DFT results

At the r2SCAN level, YAl(BO₃)₂ in R-3 shows a bulk modulus of 182 GPa.

At the r2SCAN level, NaCaGeO₃(OH) in P2₁ shows a bulk modulus of 82 GPa.

At the r2SCAN level, SrPd₂SiP in I4mm shows a bulk modulus of 110 GPa.

According to r2SCAN, Zr₂Re₂OsZn in Cmcm has a bulk modulus of 228 GPa.